According to r2SCAN+rVV10, AuGaO3 (Pmma) has a total spin moment of 0.00 μB/formula unit.
At the r2SCAN+rVV10 level, Cd3GeO5 (No. 129) shows a total spin moment per formula unit of 0.00 μB.